DFT results

1. Cu2ZnSnSeS3 [P1], substitutional antimony impurity at the tin site: r²SCAN with HSE06 band edges FWHM at 300 K of the luminescence from hole capture by a centre of charge 0 0.24 eV